GGA-PBEsol predicts that MnFeNi6 (space group P4/mmm) has a total spin moment of 9.63 μB/formula unit. r²SCAN+rVV10 gives Cd₂SnGeP₄ (space group I4̄, tetragonal) a total spin moment per formula unit of 0.00 μB. r²SCAN predicts that MoRe₇Al₄ (space group P4mm, tetragonal) has a total magnetic moment of 0.00 μB/formula unit. r²SCAN gives CsRh₃S₆ (space group P3̄1m, trigonal) (remark: the magnetic order is undecided) a M_tot per f.u. of 0.00 Bohr magnetons. r²SCAN gives La₇Ga₃ (space group P6₃mc, hexagonal) a total spin moment of 0.00 μB per formula unit. r²SCAN gives BaCoTe3 (space group Pbcm) a total spin moment of 0.00 μB per formula unit. HSEsol gives RbFeCl₃ (space group P6₃/mmc, hexagonal) (remark: another spin order may be lower) a total magnetic moment per formula unit of 4.0 μB. r²SCAN+rVV10 predicts that Co₂AgNi₆Cu₆ (space group Fmm2, orthorhombic) (remark: another spin order may be lower) has a total magnetic moment of 7.59 μB per formula unit. r²SCAN gives RuPd₂Be₃ (space group P4/mmm, tetragonal) a total spin moment of 0.00 μB per formula unit. r²SCAN predicts that PdAu₄ (space group I4/m, tetragonal) has a total magnetic moment of 0.00 μB/formula unit. rVV10 gives VSnPtS₆ (space group Cm, monoclinic) (remark: another spin order may be lower) a net moment of 1.06 μB/formula unit. r²SCAN+U+rVV10 predicts that MnTiF₆·6H₂O (space group R3̄, rhombohedral) has a total spin moment per formula unit of 5.00 μB. GGA-PBE gives PuNi3-type GdFe₃ (space group R3̄m, rhombohedral) a magnetic moment of 1.22 μB/formula unit. GGA-PBE gives WVSe2Te2 (space group P-6m2) (remark: another spin order may be lower) a net moment of 0.79 μB/formula unit. GGA-PBE gives RuRhNiAl (space group F4̄3m, cubic) (remark: another spin order may be lower) a net moment of 1.58 μB/formula unit. r²SCAN predicts that LiTe₂ (space group P3̄m1, trigonal) has a total spin moment of 0.00 μB/formula unit.